First-principles data

SnC₈Si (Cm) by GGA-PBEsol -> cell volume V 162.8 Å³, number of formula units Z 2
VTaNbC₃ (Imm2) by GGA-PBEsol -> cell volume V 124.0 Å³, number of formula units Z 2
Ca₂LaBiO₆ (R-3) by SevenNet-l3i5 (machine-learned potential) -> cell volume V (hexagonal axes, Z = 3) 474.9 Å³
V₂Ni (Fmmm) by GGA-PBEsol -> cell volume V (Z = 4) 143.2 Å³